We ran r²SCAN on WReBeC2 (R-3m, rhombohedral) and found that its cell volume (hexagonal axes) is 287.1 Å³ and its number of formula units Z is 6. When Na2AgAsS4 (Pmn2_1, orthorhombic) is calculated with r²SCAN, the conventional cell volume (16 atoms) is 397.4 Å³ and the volume per atom is 24.84 Å³. When NiCuAl (P3m1) is calculated with r²SCAN, the unit cell volume is 36.29 Å³ and the number of atoms in the cell is 3. When InAu2Bi (Pmmn, orthorhombic) is calculated with PBEsol, the cell volume (Z = 2) is 188.0 Å³. We ran r²SCAN on Nb6GeAs (Pm-3) and found that its unit cell volume is 135.5 Å³, its number of formula units Z is 1 and its volume per atom is 16.94 Å³. When AuCuSn2 (Pnnm) is calculated with CHGNet 0.3.0 (machine-learned potential), the cell volume V is 173.2 Å³ and the number of formula units Z is 2. When Zr2InC MAX phase (P6_3/mmc, hexagonal) is calculated with PBE, the cell volume V is 148.2 Å³ and the number of formula units Z is 2. When CdHg2ZnTe4 (Pmm2, orthorhombic) is calculated with MACE-MPA-0 (machine-learned potential), the unit cell volume (8 atoms) is 280.2 Å³. When BeCu2SiTeSe3 (P1, triclinic) is calculated with PET-MAD-S 1.6 (machine-learned potential), the cell volume (8 atoms) is 167.7 Å³. When BaCaOsO6 (P312, trigonal) is calculated with r²SCAN, the volume of the unit cell (9 atoms) is 148.4 Å³. We ran r²SCAN+U+rVV10 on MnIn3Cl5 (I4/mcm, tetragonal) and found that its cell volume (36 atoms) is 974.5 Å³ and its volume per atom is 27.07 Å³. When AgCd2AlTe4 (Pm, monoclinic) is calculated with MACE-MPA-0 (machine-learned potential), the volume of the unit cell (Z = 1) is 275.1 Å³. When Nb3Fe8Sn (P3m1, trigonal) is calculated with r²SCAN, the cell volume (12 atoms) is 166.1 Å³. When ZrTaSi3S (Cmcm, orthorhombic) is calculated with r²SCAN, the cell volume (24 atoms) is 383.3 Å³ and the volume per atom is 15.97 Å³. We ran revPBE+D3 on zirconium(III) iodide (Pmmn, orthorhombic) and found that its volume of the unit cell is 565.9 Å³ and its number of atoms in the cell is 16. We ran r²SCAN+rVV10 on LiAgPdBr6 (P-31c, trigonal) and found that its cell volume V is 449.1 Å³ and its number of atoms in the cell is 18.